First-principles data

* CuPdAu7 [P-31m]: PBEsol ΔHf -0.02 eV/atom
* AgIr(SO4)2 [C2/m], N on O's site, site 8j at 0.02 0.26 0.29, in the growth that favours it most: r2SCAN with HSE06 band edges energy of formation for net charge +1 with the electron chemical potential at the VBM 2.12 eV, energy of formation for net charge 0 with the electron chemical potential at the VBM 2.63 eV, energy of formation for net charge -1 with the electron chemical potential at the VBM 4.46 eV